First-principles data

When orthorhombic HoCoSn (Pnma) is calculated with DFT-r2SCAN, the mean-field transition temperature T_MF without 4f moments is 388 K.

When Ni2TiGe (Fm-3m) is calculated with DFT-r2SCAN, the color coordinate L* is 74, the CIELAB red-green coordinate a* is 3, the b* value is -4 and the C*_ab is 5.

We ran DFT-r2SCAN on orthorhombic VCo2Pt3 (Cmmm) and found that its ⟨q_Bader⟩(V) is 1.31 e, its ⟨q_Bader⟩(Co) is 0.49 e and its ⟨q_Bader⟩(Pt) is -0.76 e.

We ran r2SCAN+rVV10 with HSE06 band edges on the tetragonal hafnium oxide (101)/thallium bismuth sulfide (0001) interface and found that its ΔE_v (HfO2 relative to TlBiS2) is -3.75 eV.

When trigonal ordered TiSe0.5S1.5 (P-3m1) is calculated with DFT-r2SCAN, the net magnetic moment μ is 0.00 Bohr magnetons per atom.

We ran DFT-r2SCAN on trigonal Mg4V2O9 (P-3c1) and found that its volume is 9.9 Å3/atom.

When K4Np3HfS8 (R-3m) is calculated with r2SCAN+rVV10, the volume is 25.6 Å3/atom.

When a triclinic CaCrP2O7(100) slab (P-1) (terminated by O over O, O and Ca, from the bulk band edges) is calculated with r2SCAN+U, the E_vac − E_VBM is 5.47 eV.

When cubic YHfRhIr (F-43m) is calculated with DFT-r2SCAN, the reflectance at 450 nm is 32 %, the reflectance at 550 nm is 40 %, the reflectance at 633 nm is 55 % and the reflectance at 650 nm is 58 %.

When tetragonal SrAu2Zn2 (I4/mmm) is calculated with DFT-HSE06 (remark: doubtful: it includes the strain energy of another functional's geometry), the formation energy from the elements is -0.49 eV per atom.

We ran r2SCAN+rVV10 on triclinic C13H20BrNO4 (P-1) and found that its E above hull is 176 meV per atom, its cohesive energy is 4.53 eV per atom and its mass density is 1.62 g/cc.

We ran DFT-r2SCAN on MnB (I41/amd) and found that its K_0 is 250 GPa.